Compound & Space group & Case & Theory & Remark & Result \\
\hline
wurtzite zinc oxide & P6₃mc & +4.5% [0001]/[112̄0] shear strain & r2SCAN & - & strain-induced change in total energy 2.901 meV/atom; σ_shear 1.712 GPa \\
iron silicide (Fe₃Si₂) & R3̄m & -0.75% biaxial strain parallel to (0001) & r2SCAN & doubtful & strain-induced change in total energy 2.065 meV/atom; direction-averaged in-plane stress σ_ip (positive for tension) -3.290 GPa \\
InGa5B2P8 & R3m & +1.6% uniaxial strain along [0001] & PBEsol & - & strain-induced change in total energy 2.675 meV/atom; axial stress under uniaxial loading (tensile positive) 3.058 GPa \\
kesterite CZTS & - & -2.4% uniaxial strain parallel to [110] & r2SCAN & - & strain-induced change in total energy 3.356 meV/atom; axial stress under uniaxial loading (tensile positive) -2.190 GPa \\
barium lanthanum oxide (BaLa₂O₄) & Cmcm & +1.5% uniaxial strain parallel to [100] & r2SCAN & - & strain-induced change in total energy 1.913 meV/atom; axial stress under uniaxial loading (tensile positive) 2.384 GPa \\
zinc-blende boron phosphide & - & +2% uniaxial strain parallel to [110] & PBEsol & - & strain-induced change in total energy 5.212 meV/atom; axial stress under uniaxial loading (tensile positive) 7.238 GPa \\
W-Ru-Ni compound WRu₂Ni & P4/mmm & +2% strain along [001], no Poisson relaxation & MACE-MPA-0 (machine-learned potential) & - & strain-induced change in total energy 6.069 meV/atom; axial stress under uniaxial loading (tensile positive) 6.995 GPa \\
Ti3Cu4 & I4/mmm & +2% biaxial strain in the (001) plane & EAM (force field) & - & strain-induced change in total energy 2.463 meV/atom; direction-averaged in-plane stress σ_ip (positive for tension) 1.413 GPa \\